Calculated properties

At the r²SCAN on a learned potential's paths level, Mg vacancy (V_Mg) diffusion in magnesium selenite (Pnma, No. 62) (ion charge: 2, path: the easiest that leads in all three directions) shows a migration barrier in all three directions of 2.29 eV. According to r²SCAN+U on a learned potential's paths, Al vacancy (V_Al) diffusion in AlWO4 (Cmmm, No. 65) (ion charge: 3, path: the easiest that leads in all three directions) has a migration barrier in all three directions of 2.31 eV.